Calculated properties

Calculations on MnRuO4 (space group Cmmm) with r²SCAN+U yield a density ρ of 6.07 g/cm3, an energy above the convex hull of competing phases of 9 meV per atom and a DOS at the Fermi level of 0.26 per eV per atom.

With r2SCAN meta-GGA, we obtain for Pd3Ga5Si (space group Imm2) a hyperbolic bandwidth of 0.00 eV, a CIELAB chroma C*ab of 8, a lightness L* of 81, an a* (+ red, − green) of 7, a b* value of 4 and a minimum principal-axis plasma energy ħω_p,min of 5.05 eV.